Simulation summary

Compound	Symmetry	Method	Result
NaCuPaSe4	P21/m	DFT (r2SCAN)	minimum Cu–Se interatomic distance 2.35 Å; minimum Pa–Se interatomic distance 2.74 Å; minimum Na–Se interatomic distance 2.97 Å
Rb₃Se₃Zr	C2/m, #12	r2SCAN+rVV10	minimum Zr–Se interatomic distance 2.55 Å; minimum Rb–Se interatomic distance 3.24 Å
Ge₂Hf₃Zr	Fmm2, #42	DFT (r2SCAN)	smallest germanium–germanium separation d_min 2.66 Å; minimum Hf–Ge interatomic distance 2.83 Å; minimum Zr–Ge interatomic distance 2.84 Å
CuLaZn₃	P6₃/mmc, #194	DFT (r2SCAN)	minimum Cu–Zn interatomic distance 2.47 Å; minimum La–Zn interatomic distance 3.11 Å
Rb8Au3O2	P-1	DFT (r2SCAN)	minimum Rb–O interatomic distance 2.81 Å; smallest gold–gold separation d_min 2.84 Å
Ga₂Mn₂Si	P3̄m1, #164	DFT (r2SCAN)	minimum Mn–Si interatomic distance 2.41 Å; minimum Mn–Ga interatomic distance 2.51 Å
C₄Cl₂Cs₂N₄Pt	C2/c, #15	DFT (r2SCAN)	minimum C–N interatomic distance 1.16 Å; minimum Pt–C interatomic distance 2.00 Å; minimum Pt–Cl interatomic distance 2.36 Å; minimum Cs–N interatomic distance 3.14 Å
C₆H₇ClO₃	Pnma, #62	r2SCAN+rVV10	minimum H–O interatomic distance 0.99 Å; minimum C–H interatomic distance 1.08 Å; minimum C–O interatomic distance 1.31 Å; minimum H–Cl interatomic distance 1.88 Å
Au₂Pd₈Rh	C2/m, #12	DFT (r2SCAN)	smallest palladium–palladium separation d_min 2.76 Å; minimum Rh–Au interatomic distance 2.78 Å; minimum Rh–Pd interatomic distance 2.78 Å
Cu₂Mg₉Y	I4₁/amd, #141	DFT (r2SCAN)	minimum Mg–Cu interatomic distance 2.78 Å; smallest magnesium–magnesium separation d_min 2.84 Å; minimum Y–Mg interatomic distance 3.54 Å
C₂₀H₁₆N₁₄Ni	P1̄, #2	r2SCAN+rVV10	minimum C–H interatomic distance 1.08 Å; minimum C–N interatomic distance 1.17 Å; smallest nitrogen–nitrogen separation d_min 1.33 Å; minimum Ni–N interatomic distance 2.02 Å
NiZn₂	Pnma, #62	DFT (r2SCAN)	minimum Ni–Zn interatomic distance 2.48 Å
Mg₃N₆TaTi₂	C2/m, #12	DFT (r2SCAN)	minimum Ti–N interatomic distance 2.05 Å; minimum Ta–N interatomic distance 2.10 Å; minimum Mg–N interatomic distance 2.17 Å
Al₁₁IrLa	C2/m, #12	DFT (r2SCAN)	smallest aluminum–aluminum separation d_min 2.59 Å; minimum Ir–Al interatomic distance 2.59 Å; minimum La–Al interatomic distance 3.30 Å
Fe₃Ni₂O₂₄P₆Te	R3, #146	r2SCAN+U	minimum P–O interatomic distance 1.50 Å; minimum Fe–O interatomic distance 1.93 Å; minimum Te–O interatomic distance 2.04 Å; minimum Ni–O interatomic distance 2.06 Å
Br₂NSc₂	P3̄m1, #164	r2SCAN+rVV10	minimum Sc–N interatomic distance 2.30 Å; minimum Sc–Br interatomic distance 2.70 Å